DFT results

[r2SCAN meta-GGA] Ag12TeO7 in R-3, #148: states at the Fermi level = 0.22 per eV per atom
[HSE06 hybrid DFT] BaPt4Cd in F-43m: bulk modulus = 136 GPa